We ran r2SCAN meta-GGA on ZrFeNiSi2 in I-4m2 and found that its conventional cell volume is 136.9 Å³ and its number of formula units Z is 2.
When Pd in Fm-3m is calculated with DFT (PBEsol), the conventional cell volume is 58.09 Å³ and the number of atoms in the cell is 4.
When PbB2O3F2 in P31m is calculated with rev-vdW-DF2, the conventional cell volume is 83.69 Å³ and the number of atoms in the cell is 8.
When Ca2Pd5Bi3 in Cmc21 is calculated with r2SCAN meta-GGA, the conventional cell volume (40 atoms) is 864.4 Å³ and the volume per atom is 21.61 Å³.
When Rb2TeBr6 in I4/m is calculated with PET-OMat-S (machine-learned potential), the conventional cell volume (Z = 2) is 696.9 Å³.
We ran DFT (PBEsol) on Ta3Ir3Ge2Si in P-62m and found that its conventional cell volume is 135.9 Å³ and its number of atoms in the cell is 9.
We ran PET-OMAD-S (machine-learned potential) on Zr3Bi2Sb in Cmcm and found that its conventional cell volume (Z = 4) is 573.6 Å³.
We ran r2SCAN+D3(BJ)-ATM on WC-type ZrS in P-6m2 and found that its conventional cell volume is 35.43 Å³ and its number of atoms in the cell is 2.
We ran DFT-LDA on CdHgZn2Te4 in I-4 and found that its conventional cell volume is 485.0 Å³, its number of atoms in the cell is 16 and its volume per atom is 30.31 Å³.
We ran DFT (PBEsol) on Cu2Ga2SeTe3 in Cm and found that its conventional cell volume is 817.0 Å³ and its number of formula units Z is 4.
We ran DFT-LDA on HfIrGa5 in P4/mmm and found that its conventional cell volume is 114.3 Å³ and its number of formula units Z is 1.
We ran revTPSS on FeBr2 in P-3m1 and found that its conventional cell volume (Z = 1) is 98.13 Å³.
When HfZr2VTe8 in P3m1 is calculated with rev-vdW-DF2, the conventional cell volume is 341.2 Å³ and the number of formula units Z is 1.
When Fe3GaSi2 in P4/mmm is calculated with r2SCAN meta-GGA, the conventional cell volume (6 atoms) is 63.68 Å³.
We ran PET-OMat-S (machine-learned potential) on Pt2SiGe3 in P3m1 and found that its conventional cell volume is 133.3 Å³, its number of formula units Z is 1 and its volume per atom is 22.22 Å³.
We ran r2SCAN meta-GGA on K2TiS3 in Cmcm and found that its conventional cell volume (24 atoms) is 637.7 Å³.
When WSSe in P3m1 is calculated with GFN1-xTB (tight binding), the conventional cell volume is 214.3 Å³, the number of atoms in the cell is 12 and the volume per atom is 17.86 Å³.
We ran DFT (PBEsol) on Ag5Sn in R32 and found that its conventional cell volume (hexagonal axes) is 316.1 Å³ and its number of atoms in the cell is 18.
When TaVO5 in I4mm is calculated with r2SCAN meta-GGA, the conventional cell volume (Z = 2) is 236.7 Å³.
When CdZn2Se3 in P63mc is calculated with PET-OMat-S (machine-learned potential), the conventional cell volume is 307.9 Å³ and the number of formula units Z is 2.
We ran DFT (PBE) on ceria (CeO2) in Fm-3m and found that its conventional cell volume (12 atoms) is 163.1 Å³ and its volume per atom is 13.59 Å³.
When Mg2Pd2Sn in Immm is calculated with DFT (PBEsol), the conventional cell volume is 184.8 Å³ and the number of formula units Z is 2.
When Sc3AlN4 in Pm is calculated with CHGNet 0.3.0 (machine-learned potential) (remark: doubtful), the conventional cell volume (8 atoms) is 101.1 Å³.
We ran r2SCAN meta-GGA on SrNi2P2 in I4/mmm and found that its conventional cell volume (10 atoms) is 168.1 Å³.